crystal & space group & theory & complexity factor of the electrons in HSE06 & electron mass in HSE06, in the lightest direction [mₑ] & electron mass in HSE06, in the heaviest direction [mₑ] & least vertical distance from the electrons' band to the next, near its edge, in HSE06 [eV] & assured complexity factor of the electrons in HSE06 & assured density-of-states mass of the electrons in HSE06 [mₑ] \\
\hline
ordered ZnSe0.75S0.25 & R3m & DFT-HSE06 & 1 & 0.16 & 0.16 & 1.09 & 1 & 0.16 \\
zinc tin oxide (ZnSnO2) & Pmn21 & DFT-HSE06 & 2.2 & 0.48 & 1.01 & 1.04 & 2.2 & 1.00 \\